tetragonal Al₃IrCoNi in P4mm was studied in DFT-PBEsol, where its unit cell volume equals 73.12 Å³, its number of formula units Z equals 1 and its volume per atom equals 12.19 Å³. rhombohedral In₂B₅N₆P in R3m was studied in DFT-PBEsol, where its unit cell volume (hexagonal axes) equals 383.1 Å³ and its number of atoms in the cell equals 42. Ta6Mo5Co in Immm was studied in DFT-r2SCAN, where its cell volume equals 389.5 Å³ and its number of formula units Z equals 2. Within DFT-r2SCAN, trigonal Sr₂H₃Br in P-3m1 is found to have a unit-cell volume (Z = 1) of 108.4 Å³. LuNbO4 in C2/m was studied in DFT-r2SCAN, where its volume of the unit cell (Z = 4) equals 354.8 Å³. trigonal Ta₂RbNaS₄ in P-3m1 was studied in PET-MAD-S 1.6 (machine-learned potential), where its volume of the conventional unit cell (8 atoms) equals 155.1 Å³. Within DFT-r2SCAN, Mg6RhPt2 in P-3m1 is found to have a unit-cell volume (Z = 1) of 150.8 Å³ and a volume per atom of 16.76 Å³. monoclinic Ga₃InAs₂Sb₂ in Cm was studied in DFT-PBE, where its volume of the conventional unit cell (16 atoms) equals 456.7 Å³ and its volume per atom equals 28.54 Å³.